Computed values

Formula & Space group & System & Method & Electronic heat capacity coefficient γ [mJ/(mol K²)] \\
\hline
L12 Ni3Ge & Pm-3m, cubic & - & PBEsol+DMFT & 7.860 \\
FeNi3S4 & P-43m, cubic & - & PBEsol+DMFT & 33.040 \\
CoInSn & F-43m, cubic & - & PBEsol+DMFT & 7.116 \\
Ta4V2FeRu & P4/mmm, tetragonal & - & PBEsol+DMFT & 13.632 \\
Mg3Hf2Ru & P4/mmm, tetragonal & - & PBEsol+DMFT & 14.316 \\
Fe2Co2Al3Si & P4/mmm & -1% uniaxial strain along [001] & PBEsol+DMFT & 31.880 \\
Au2RuBr6 & R-3, rhombohedral & - & PBEsol+DMFT & 31.914 \\
Re2Pd5Cu & I4/mmm, tetragonal & - & PBEsol+DMFT & 31.816 \\
FeZn2 & Cmcm & - & PBEsol+DMFT & 54.69 \\
Y2PdRh & P4/mmm & - & PBEsol+DMFT & 7.204 \\
LiCaRuGa3 & R3m, rhombohedral & - & PBEsol+DMFT & 12.378 \\
LaNb2Si2C & P4/mmm, tetragonal & - & PBEsol+DMFT & 7.926 \\